Computed values

We ran r2SCAN+SOC on P replacing S (next to 6 Y) in Y2SrS3 (space group #164) (1 in 12) and found that its ΔE_sub is 0.37 eV.

When Zn3CoZr4 (space group #123) is calculated with DFT (r2SCAN), the NN Zr–Co separation is 2.80 angstrom and the NN Zr–Zn separation is 2.87 angstrom.

When NaAsTe2 (space group C2) is calculated with hybrid DFT (HSE06), the theoretical smallest direct band-gap energy Eg,dir is 1.27 eV, the theoretical E_gap with SO coupling is 0.82 eV and the theoretical smallest direct gap including spin–orbit coupling (SOC) is 1.16 eV.

When In8Sr19N7 (space group #225) is calculated with r2SCAN+rVV10, the principal EFG component Vzz at the In site is 3.63 ×10²¹ V/m², the ηQ(In) is 0.00, the magnitude of CQ(In) is 67.8 MHz and the highest NQR transition frequency for In is 11.3 MHz.